Zr33.33O66.67 glass (at.%), ruthenium at an interstitial site
functional: hybrid DFT (HSE06)
remark: this method missed its lab check; a learned potential made the glass
σ[ε_vert(+4→+3) − E_VBM] over sites: 0.30 eV
σ[ε_vert(+3→+4) − E_VBM] over sites: 0.08 eV
σ[ε_vert(+3→+2) − E_VBM] over sites: 0.22 eV
σ[ε_vert(+2→+3) − E_VBM] over sites: 0.27 eV
σ[ε_vert(+2→+1) − E_VBM] over sites: 0.27 eV
σ[ε_vert(+1→+2) − E_VBM] over sites: 0.39 eV

Si36.36N18.18O45.45 glass (at.%), tellurium at the silicon position
functional: hybrid DFT (HSE06)
remark: this method missed its lab check in oxides; a learned potential made the glass; HSE06 spreads holes too much in silica
σ[ε_vert(+2→+1) − E_VBM] over sites: 0.61 eV
σ[ε_vert(-1→0) − E_VBM] over sites: 0.57 eV

Al25Hf12.5O62.5 glass (at.%), nitrogen at the oxygen position
functional: hybrid DFT (HSE06)
remark: this method missed its lab check; a learned potential made the glass; often inside a band
σ[ε_vert(0→+1) − E_VBM] over sites: 0.10 eV

Al40O60 glass (at.%), platinum at the aluminum position
functional: hybrid DFT (HSE06)
remark: this method missed its lab check; a learned potential made the glass
σ[ε_vert(+1→0) − E_VBM] over sites: 1.13 eV
σ[ε_vert(0→+1) − E_VBM] over sites: 0.27 eV
σ[ε_vert(0→-1) − E_VBM] over sites: 0.43 eV
σ[ε_vert(-1→0) − E_VBM] over sites: 0.43 eV
σ[ε_vert(-2→-1) − E_VBM] over sites: 0.49 eV
σ[ε_vert(-3→-2) − E_VBM] over sites: 0.55 eV

Si33.33O66.67 glass (at.%), cerium at the silicon position
functional: hybrid DFT (HSE06)
remark: this method missed its lab check; a learned potential made the glass; HSE06 spreads holes too much in silica; often inside a band
σ[ε_vert(0→+1) − E_VBM] over sites: 0.09 eV